Calculated properties

r²SCAN+rVV10 predicts that P-6m2 MoP(10-10) on I4/mmm TiGa3(112) has a work of separation of 2.62 J/m², a shortest distance across of 2.38 Å and a contact potential of 1.25 eV.